Computed values

DD-r2SCANH with spin-orbit coupling predicts that Na$_{2}$ZnGeO$_{4}$ in Pc has a calculated VBM–CBM gap of 6.5 eV.
GGA-PBE gives CaMgFeH$_{6}$ in F$\bar{4}$3m (remark: without LO-TO splitting) a highest optical phonon frequency at Γ of 1796 1/cm.